Simulation summary

Crystal & Space group & Method & Remark & Result & measured \\
\hline
Zn$_{4}$BeS$_{5}$ & No. 119 & r²SCAN & - & pressure coefficient of the highest-frequency mode 6.4 cm-1/GPa; mode Grüneisen parameter γ(ω$_{max}$) 0.93; minimum mode Grüneisen parameter for frequencies at or above 50 cm-1 -0.7; B 82 GPa & - \\
InSiS$_{3}$ & No. 162 & r2SCAN+rVV10 & - & pressure coefficient of the highest-frequency mode 3.7 cm-1/GPa; mode Grüneisen parameter γ(ω$_{max}$) 0.17; minimum mode Grüneisen parameter for frequencies at or above 50 cm-1 -0.2; B 27 GPa & - \\
Sc2Au2Sn & P4/mbm & r²SCAN & - & pressure coefficient of the highest-frequency mode 4.8 cm-1/GPa; mode Grüneisen parameter γ(ω$_{max}$) 2.02; minimum mode Grüneisen parameter for frequencies at or above 50 cm-1 1.3; B 104 GPa & - \\
La3CuGeSe7 & P63 & r2SCAN+rVV10 & - & pressure coefficient of the highest-frequency mode 3.6 cm-1/GPa; mode Grüneisen parameter γ(ω$_{max}$) 0.69; minimum mode Grüneisen parameter for frequencies at or above 50 cm-1 0.49; B 58 GPa & - \\
Sr$_{6}$Co(CN$_{2}$)$_{2}$N$_{3}$ & No. 18 & r²SCAN & - & pressure coefficient of the highest-frequency mode 5.4 cm-1/GPa; mode Grüneisen parameter γ(ω$_{max}$) 0.16; minimum mode Grüneisen parameter for frequencies at or above 50 cm-1 0.12; B 63 GPa & - \\
SrNb$_{2}$F$_{11}$ & No. 72 & r²SCAN & - & pressure coefficient of the highest-frequency mode 8.0 cm-1/GPa; mode Grüneisen parameter γ(ω$_{max}$) 0.70; minimum mode Grüneisen parameter for frequencies at or above 50 cm-1 -6.8; B 56 GPa & - \\
Mg$_{3}$Mo$_{2}$Al$_{18}$ & No. 227 & r²SCAN & - & pressure coefficient of the highest-frequency mode 6.3 cm-1/GPa; mode Grüneisen parameter γ(ω$_{max}$) 1.45; minimum mode Grüneisen parameter for frequencies at or above 50 cm-1 0.2; B 98 GPa & - \\
Ba$_{2}$CuO$_{3}$ & No. 71 & r²SCAN & - & pressure coefficient of the highest-frequency mode 6.1 cm-1/GPa; mode Grüneisen parameter γ(ω$_{max}$) 1.22; minimum mode Grüneisen parameter for frequencies at or above 50 cm-1 0.87; B 91 GPa & - \\
InAlO$_{2}$ & No. 166 & r²SCAN & - & pressure coefficient of the highest-frequency mode 4.9 cm-1/GPa; mode Grüneisen parameter γ(ω$_{max}$) 1.20; minimum mode Grüneisen parameter for frequencies at or above 50 cm-1 -1.0; B 168 GPa & - \\
Heusler Fe$_{2}$TiGa & - & r²SCAN & In frozen waves, with the same functional and other k-points, the mode nearest to the one at 117 cm⁻¹ lies at 128, so that frequency is doubtful & pressure coefficient of the highest-frequency mode 2.8 cm-1/GPa; mode Grüneisen parameter γ(ω$_{max}$) 1.19; minimum mode Grüneisen parameter for frequencies at or above 50 cm-1 1.19; B 119 GPa & - \\
purple plague (AuAl$_{2}$) & - & r²SCAN & - & pressure coefficient of the highest-frequency mode 4.8 cm-1/GPa; mode Grüneisen parameter γ(ω$_{max}$) 2.20; minimum mode Grüneisen parameter for frequencies at or above 50 cm-1 2.1; B 118 GPa & - \\
Fe5B2 & Cmmm & r²SCAN & - & pressure coefficient of the highest-frequency mode 4.3 cm-1/GPa; mode Grüneisen parameter γ(ω$_{max}$) 1.07; minimum mode Grüneisen parameter for frequencies at or above 50 cm-1 0.87; B 206 GPa & - \\
LaPd$_{2}$Al$_{3}$ & No. 191 & r²SCAN & - & pressure coefficient of the highest-frequency mode 7.0 cm-1/GPa; mode Grüneisen parameter γ(ω$_{max}$) 1.97; minimum mode Grüneisen parameter for frequencies at or above 50 cm-1 0.17; B 112 GPa & - \\
Ba$_{6}$Mg$_{23}$ & No. 225 & r²SCAN & - & pressure coefficient of the highest-frequency mode 14.3 cm-1/GPa; mode Grüneisen parameter γ(ω$_{max}$) 1.47; minimum mode Grüneisen parameter for frequencies at or above 50 cm-1 0.8; B 26 GPa & - \\
Cu$_{2}$SiSe$_{3}$ & No. 9 & r²SCAN & - & pressure coefficient of the highest-frequency mode 6.1 cm-1/GPa; mode Grüneisen parameter γ(ω$_{max}$) 1.03; minimum mode Grüneisen parameter for frequencies at or above 50 cm-1 -1.0; B 72 GPa & - \\
Ta$_{3}$B$_{2}$ & No. 127 & r²SCAN & - & pressure coefficient of the highest-frequency mode 4.0 cm-1/GPa; mode Grüneisen parameter γ(ω$_{max}$) 1.77; minimum mode Grüneisen parameter for frequencies at or above 50 cm-1 1.1; B 271 GPa & - \\
ilmenite CdTiO3 & R-3 & r²SCAN & - & pressure coefficient of the highest-frequency mode 4.2 cm-1/GPa; mode Grüneisen parameter γ(ω$_{max}$) 1.01; minimum mode Grüneisen parameter for frequencies at or above 50 cm-1 0.91; B 167 GPa & CdTiO3 (perovskite, Pnma): bulk modulus 212 GPa (adiabatic aggregate value) \\
antiperovskite Sc3AlC & Pm-3m & r²SCAN & - & pressure coefficient of the highest-frequency mode 6.7 cm-1/GPa; mode Grüneisen parameter γ(ω$_{max}$) 1.51; minimum mode Grüneisen parameter for frequencies at or above 50 cm-1 0.6; B 106 GPa & - \\
Sr$_{3}$Ga$_{3}$SbSi$_{2}$O$_{14}$ & No. 150 & r²SCAN & - & pressure coefficient of the highest-frequency mode 4.2 cm-1/GPa; mode Grüneisen parameter γ(ω$_{max}$) 0.47; minimum mode Grüneisen parameter for frequencies at or above 50 cm-1 -1.1; B 110 GPa & - \\
ScTe & P63/mmc & r²SCAN & - & pressure coefficient of the highest-frequency mode 6.7 cm-1/GPa; mode Grüneisen parameter γ(ω$_{max}$) 2.09; minimum mode Grüneisen parameter for frequencies at or above 50 cm-1 1.4; B 68 GPa & - \\
L10 MnAl & - & r²SCAN & - & pressure coefficient of the highest-frequency mode 6.9 cm-1/GPa; mode Grüneisen parameter γ(ω$_{max}$) 2.04; minimum mode Grüneisen parameter for frequencies at or above 50 cm-1 1.58; B 95 GPa & - \\
InGa$_{7}$N$_{8}$ & No. 8 & r²SCAN & - & pressure coefficient of the highest-frequency mode 4.4 cm-1/GPa; mode Grüneisen parameter γ(ω$_{max}$) 1.19; minimum mode Grüneisen parameter for frequencies at or above 50 cm-1 -0.5; B 187 GPa & - \\
Co3Sn2S2 & R-3m & r²SCAN & - & pressure coefficient of the highest-frequency mode 4.1 cm-1/GPa; mode Grüneisen parameter γ(ω$_{max}$) 1.09; minimum mode Grüneisen parameter for frequencies at or above 50 cm-1 0.6; B 112 GPa & - \\
YZrSb & I4/mmm & r2SCAN+rVV10 & - & pressure coefficient of the highest-frequency mode 2.2 cm-1/GPa; mode Grüneisen parameter γ(ω$_{max}$) 0.84; B 82 GPa & - \\